r2SCAN+D4 predicts that Th<sub>2</sub>AlH<sub>4</sub> [I4/mcm, tetragonal] has a cell volume V of 376.3 Å³ and a number of formula units Z of 4.
r²SCAN gives LiInTe<sub>2</sub> [I4/mcm, tetragonal] a cell volume V of 481.8 Å³, a number of formula units Z of 4 and a volume per atom of 30.11 Å³.
r²SCAN gives La<sub>2</sub>Rh<sub>3</sub>C<sub>2</sub> [C2/m, monoclinic] a cell volume V (Z = 2) of 255.9 Å³ and a volume per atom of 18.28 Å³.
r2SCAN+U+rVV10 predicts that AgFeOBr<sub>2</sub> [Pmmn, orthorhombic] has a cell volume V (10 atoms) of 200.4 Å³.
GGA-PBE predicts that wurtzite GaP [P63mc] has a cell volume V of 83.64 Å³ and a number of atoms in the cell of 4.
r2SCAN+rVV10 predicts that ZrTaNbMoS<sub>8</sub> [Pmm2, orthorhombic] has a cell volume V of 240.4 Å³ and a number of atoms in the cell of 12.
GGA-PBEsol predicts that TaAgCu [P4/nmm, tetragonal] has a cell volume V of 92.29 Å³, a number of atoms in the cell of 6 and a volume per atom of 15.38 Å³.
GGA-PBEsol predicts that Ba<sub>2</sub>SnO<sub>4</sub> [Pbam, orthorhombic] has a cell volume V of 231.9 Å³ and a number of formula units Z of 2.
rev-vdW-DF2 gives Ge<sub>2</sub>SbAlTe<sub>5</sub> [P3m1, trigonal] a cell volume V (9 atoms) of 255.9 Å³.
r²SCAN gives Sr2CuGe [Amm2] a cell volume V (Z = 2) of 229.3 Å³.
r²SCAN predicts that Ag<sub>2</sub>OF [Pmma, orthorhombic] has a cell volume V of 235.2 Å³ and a number of formula units Z of 4.
r2SCAN+SOC predicts that Ti<sub>5</sub>W [P4/mmm, tetragonal] has a cell volume V (Z = 1) of 101.7 Å³.
GFN1-xTB (tight binding) gives 1T-NbSe2 [P-3m1] a cell volume V (Z = 1) of 51.86 Å³.
GGA-PBEsol gives TaVGe [I4/mmm] a cell volume V (12 atoms) of 180.5 Å³ and a volume per atom of 15.04 Å³.
r²SCAN predicts that Rb<sub>4</sub>CdO<sub>3</sub> [C2/m, monoclinic] has a cell volume V (32 atoms) of 777.3 Å³.
r²SCAN predicts that CsInMo<sub>2</sub>O<sub>8</sub> [P-3m1, trigonal] has a cell volume V of 242.9 Å³ and a number of atoms in the cell of 12.